Computed values

- RuIrZn6 [Pmm2, No. 25]: DFT-r2SCAN (remark: elastically unstable) elastic constant C11 269 GPa, elastic constant C12 97.4 GPa, elastic constant C13 117 GPa, elastic constant C22 270 GPa, elastic constant C23 98.8 GPa, elastic constant C33 222 GPa
- Y2PtAuAl4 [Amm2, No. 38]: DFT-r2SCAN elastic constant C44 62.6 GPa, elastic constant C55 66.0 GPa, elastic constant C66 100 GPa
- Ta5Ru6Pt [Immm]: DFT-r2SCAN elastic constant C44 111 GPa, elastic constant C55 130 GPa, elastic constant C66 99.9 GPa
- CoPdF6 [R-3]: r2SCAN+U elastic constant C15 -2.2 GPa
- Eu2Mo2O7 [R-3m, No. 166]: r2SCAN+U elastic constant C11 303 GPa, elastic constant C12 115 GPa, elastic constant C13 117 GPa, elastic constant C33 319 GPa, elastic constant C44 77.7 GPa, elastic constant C14 1.6 GPa
- LiAgV2O4F4 [P2/c, No. 13]: DFT-r2SCAN elastic constant C11 105 GPa, elastic constant C12 43.7 GPa, elastic constant C13 52.7 GPa, elastic constant C22 77.5 GPa, elastic constant C23 45.7 GPa, elastic constant C33 146 GPa
- Ni3Pd3Sn2 [Pmmm, No. 47]: DFT-r2SCAN elastic constant C11 241 GPa, elastic constant C12 143 GPa, elastic constant C13 143 GPa, elastic constant C22 243 GPa, elastic constant C23 138 GPa, elastic constant C33 234 GPa
- ZrTiPd2Sn2 [Pm, No. 6]: DFT-r2SCAN elastic constant C46 -0.2 GPa
- β-CaSiO3 [P-1, No. 2]: DFT-r2SCAN elastic constant C44 67.0 GPa, elastic constant C55 29.9 GPa, elastic constant C66 45.1 GPa, elastic constant C14 -0.1 GPa, elastic constant C15 4.9 GPa, elastic constant C16 -0.5 GPa
- YIrBN [P4/nmm]: DFT-r2SCAN elastic constant C11 321 GPa, elastic constant C12 151 GPa, elastic constant C13 161 GPa, elastic constant C33 411 GPa, elastic constant C44 107 GPa, elastic constant C66 149 GPa
- Sc3NbN4 [Cmmm, No. 65]: DFT-r2SCAN elastic constant C44 176 GPa, elastic constant C55 192 GPa, elastic constant C66 177 GPa
- C16H38I2N4O2 [P-1, No. 2]: r2SCAN+rVV10 elastic constant C44 8.4 GPa, elastic constant C55 7.3 GPa, elastic constant C66 6.6 GPa, elastic constant C14 0.9 GPa, elastic constant C15 -1.1 GPa, elastic constant C16 -1.1 GPa
- Sc9In3N2 [P-3m1]: DFT-r2SCAN elastic constant C11 178 GPa, elastic constant C12 49.9 GPa, elastic constant C13 44.4 GPa, elastic constant C33 182 GPa, elastic constant C44 47.4 GPa, elastic constant C14 -13.4 GPa
- ScPd2 [Pnma, No. 62]: DFT-r2SCAN elastic constant C11 228 GPa, elastic constant C12 117 GPa, elastic constant C13 86.7 GPa, elastic constant C22 182 GPa, elastic constant C23 129 GPa, elastic constant C33 208 GPa
- Y2Se3 [C2/c]: r2SCAN+rVV10 elastic constant C46 10.2 GPa
- Mg4In4Sn5 [I4/m, No. 87]: DFT-r2SCAN (remark: elastically unstable) elastic constant C11 49.4 GPa, elastic constant C12 48.5 GPa, elastic constant C13 44.0 GPa, elastic constant C33 57.3 GPa, elastic constant C44 7.4 GPa, elastic constant C66 6.2 GPa